Formula  Space group  Functional  Result
Ba2AgP  R3m  PET-MAD-S 1.6+D3(BJ) (machine-learned potential)  conventional cell volume (hexagonal axes, 12 atoms) 447.7 Å³
VMo  Fd-3m  r2SCAN+D3(BJ)-ATM  volume of the unit cell (16 atoms) 228.4 Å³